Within HSE06 + spin-orbit coupling, the MgTe/InSb heterojunction, strained to InSb (110) (remark: this method failed a lab check: barrier for electrons) is found to have a ΔEc (InSb relative to MgTe) of -1.315 eV.
Within r²SCAN, orthorhombic Zr5Ge2Bi2 [No. 64] is found to have a D(EF) of 0.61 per eV per atom.
Within r2SCAN+U+rVV10, trigonal Cs2CaMnI6 [No. 164] is found to have an unsigned quadrupole coupling constant (QCC) of Ca of 0.519 MHz, a maximum calcium nuclear quadrupole resonance (NQR) frequency of 0.111 MHz, an electric field gradient (EFG) Vzz at manganese nuclei of -0.056 ×10²¹ V/m², a ηQ(Mn) of 0.03, an unsigned quadrupole coupling constant (QCC) of Mn of 0.444 MHz and a maximum manganese nuclear quadrupole resonance (NQR) frequency of 0.133 MHz.
tetragonal NbCrPt2 [No. 123] was studied in r²SCAN, where its interband ε2 at 0.5 eV equals 32, its interband ε2 at 0.75 eV equals 31, its interband ε2 at 1 eV equals 34, its interband ε2 at 1.25 eV equals 37, its interband ε2 at 1.5 eV equals 28 and its interband ε2 at 2 eV equals 31.
monoclinic Y4Ni2Ru [No. 12] was studied in r²SCAN, where its reflectance at 450 nm equals 53 %, its reflectance at 550 nm equals 51 %, its reflectance at 633 nm equals 51 % and its reflectance at 650 nm equals 51 %.
Sr3NiC4 [C2/m] was studied in r²SCAN, where its interband ε2 at 0.5 eV equals 15, its interband ε2 at 0.75 eV equals 13, its interband ε2 at 1 eV equals 7.4, its interband ε2 at 1.25 eV equals 8.6, its interband ε2 at 1.5 eV equals 8.5 and its interband ε2 at 2 eV equals 6.0.
Within r2SCAN+rVV10, tetragonal La2MgCoTe [No. 123] is found to have an interband ε2 averaged over 800–2500 nm of 22.
Within SOGGA, Ca3N2 [P-3m1] (+2.4% biaxial strain in the (10-10) plane) is found to have a lowest zone-center optical phonon frequency (negative if imaginary) of 107.2 cm^-1.
orthorhombic La4RhGe3 [No. 25] was studied in r²SCAN, where its electric field gradient (EFG) Vzz at rhodium nuclei equals -13.1 ×10²¹ V/m² and its ηQ(Rh) equals 0.61.
Within HSE06, orthorhombic HgAs2 [No. 33] is found to have an average volume per atom of 27.5 Å3/atom.
Within r2SCAN+rVV10, the (105) surface of CaCo2Si2 [I4/mmm] (no spin) is found to have a vacuum work function of 3.33 eV.
orthorhombic MoCr2C [No. 63] was studied in PBEsol+DMFT, where its largest paramagnetic-state d-shell local moment at long times equals 0.166 Bohr magnetons, its largest instantaneous d-shell magnetic moment equals 1.900 Bohr magnetons and its quasiparticle mass enhancement factor m*/mb equals 1.217.
monoclinic C8H12ClN3O3S [No. 4] was studied in r2SCAN+rVV10, where its unsigned quadrupole coupling constant (QCC) of Cl equals 3.59 MHz and its maximum chlorine nuclear quadrupole resonance (NQR) frequency equals 1.99 MHz.
monoclinic MgCd3Te3S [No. 8] was studied in r²SCAN, where its lowest zone-center optical phonon frequency (negative if imaginary) equals 41.79 cm^-1, its average ε∞ equals 6.364 and its static refractive index n(0) averaged over directions equals 2.523.
Co on Mo's site in 2H-MoTe2 [P63/mmc] was studied in HSE06, where its (-1/0) charge transition level above the VBM equals 0.60 eV, its (-1/0) charge transition level below the CBM equals 0.61 eV, its (-2/-1) charge transition level above the VBM equals 1.15 eV and its (-2/-1) charge transition level below the CBM equals 0.06 eV.
amorphous SiN0.493 (2.327 g/cm3) was studied in r2SCAN+rVV10 (remark: a learned potential made the glass), where its E equals 141.801 GPa, its average coordination number equals 3.580, its mean bond length equals 2.050 Å, its formation energy relative to the pure elements equals -0.395 eV per atom and its pressure equals -5.957 GPa.